Simulation summary

At the HSE06 level, CsB5O6(OH)4·2H2O (space group C2/c) shows a theoretical bandgap of 7.63 eV.

At the r2SCAN level, Ca3Ga2P4 (space group Pnnm) shows a bulk modulus of 53.6 GPa.

According to r2SCAN+rVV10, C2/m Nb2Se(001) on R-3m BaSiF6(10-10) (remark: this method failed a lab check: work of separation) has an interfacial work of separation of 0.356 J/m2.

At the r2SCAN with HSE06 band edges level, a H$_{\mathrm{i}}$ center in KBOF$_{2}$ (space group #14) (growth conditions most conducive to defect formation) shows a formation energy with the Fermi level at midgap of 1.98 eV.

According to r2SCAN+rVV10, Te$_{3}$SeO$_{8}$(001)/Ge(110) has an interfacial work of separation of 0.22 J/m2, a shortest nearest-neighbour distance across the interface of 2.01 Å and an interface dipole potential of -1.16 eV.

At the HSE06 level, SrCuPuO5 (space group C2/c) shows a theoretical direct gap E$_{g}$^dir of 1.71 eV.

According to r2SCAN, Nb3V2Ge (space group C2/c) has a theoretical bandgap of 0.00 eV.

At the r2SCAN level, Sc3AlO6 (space group Cmc21) (remark: signs depend on the cell's orientation) shows a piezoelectric coefficient d$_{15}$ of 6.7 pC/N, a piezoelectric coefficient d$_{24}$ of 7.6 pC/N, a piezoelectric coefficient d$_{31}$ of -0.5 pC/N, a piezoelectric coefficient d$_{32}$ of -1.6 pC/N and a piezoelectric coefficient d$_{33}$ of 2.0 pC/N.

According to r2SCAN+U, Na$_{4}$FeO$_{3}$ (space group #9) has an antiferromagnetic ordering temperature of 7.4 K, a T$_{MF}$ of 37 K and a T$_{CW}$ of -18 K.

At the r2SCAN+rVV10 level, SrBi$_{3}$ (space group #221) shows an elastic constant C$_{11}$ of 59.5 GPa, an elastic constant C$_{12}$ of 43.0 GPa and an elastic constant C$_{44}$ of 20.8 GPa.

According to HISS+SOC, the (100) facet of Cu$_{2}$InSn (space group #59) (6.1 Å slab) has a theoretical bandgap of 0.00 eV.

At the r2SCAN level, Na3NbO4 (space group C2/m) shows a high-frequency edge of the phonon DOS of 781 1/cm, an average phonon frequency of 323 1/cm, a Debye temperature from the mean phonon frequency of 619 K, a max. phononic bandgap width of 13 1/cm, a zero-point energy of 60.0 meV per atom and a specific heat at constant volume at 298 K of 0.708 J g⁻¹ K⁻¹.

According to r2SCAN, the ScSb/GaAs(100) metal-semiconductor junction has an interface energy of 0.23 J/m2.

According to vdW-DF-cx, MgHgSn$_{2}$P$_{4}$ (space group #82) (uniaxially strained by -1.6% along [001]) has an energy difference ΔE with respect to the unstrained lattice of 0.882 meV per atom and a uniaxial stress (+ tensile, − compressive) of -0.676 GPa.

At the r2SCAN+rVV10 shifted to the HSE06 gap level, C18H36La2O18S6 (space group P-1) shows a RI at 589 nm (vibration direction 32° from a) of 1.64, a refractive index n at 12° from [010] (λ = 589 nm) of 1.75 and a refractive index (589 nm, 14° from c) of 1.77.

According to PET-OMat-S (machine-learned potential), Sc2GeS (space group R-3m) has a lowest zone-center optical phonon frequency (negative if imaginary) of 175.6 1/cm.

According to r2SCAN with HSE06 band edges, interstitial Li in type-II clathrate Ge (space group Fd-3m) (in the growth that favours it most) has a formation energy with the Fermi level at midgap of 0.01 eV.

At the r2SCAN level, WNiPt (space group #44) shows a bulk modulus B of 297 GPa.

At the Boltzmann equation in the hybrid HSE06 level, Si$_{5}$C$_{2}$N$_{4}$ (space group #185) (temperature: 300, grain: 20) shows a mean phonon thermal conductivity at 300 K from Boltzmann transport with the HSE06 hybrid functional of 183.38 W/m·K, a lattice contribution to the thermal conductivity at 300 K, minimized over direction (Boltzmann equation, HSE06 hybrid functional) of 174.00 W/m·K, a max/min LTC anisotropy at 300 K (DFT-HSE06 + BTE) of 1.16, a phonon ⟨Γ/ω⟩ at 300 K (HSE06, BTE) of 0.17 %, a relative weight of the Wigner coherence term in κ$_{lat}$ at 300 K (BTE with the HSE06 hybrid functional) of 0.16 % and an average lattice thermal conductivity at 300 K for a grain size of 20 nm (HSE06) of 15.9 W/m·K.

According to r2SCAN, VNi2Si3 (space group P-4m2) has a theoretical bandgap of 0.00 eV.

At the HSE06 level, a H$_{\mathrm{i}}$ center in chalcopyrite CuInS$_{2}$ (space group #122) shows a (+1/0) level relative to the valence band maximum of 1.18 eV and a (+1/0) level's depth below the conduction band minimum of 0.01 eV.

According to MACE-MPA-0 (machine-learned potential), UNiCu$_{4}$ (space group #216) has a v$_{L}$ (polycrystal) of 4.285 km/s, a v$_{t}$ (polycrystal) of 2.186 km/s and a Debye temperature from elastic constants of 300.5 K.

According to Kwant, on bands from HSE06 with spin-orbit coupling, BaCaSn (space group #62) has a peak tunnelling current density under forward bias of 2.5 log₁₀ of A/cm², a zero-bias specific tunnel resistance of -4.5 log₁₀ of Ω cm² and a J$_{tunnel}$ at 0.3 V reverse bias of 5.8 log₁₀ of A/cm².

At the r2SCAN level, ZrWBP amorphous alloy (atomic ratio Zr:W:B:P = 69:19:7:5) (remark: a learned potential made the glass) shows a mass density of 8.22 g/cm3.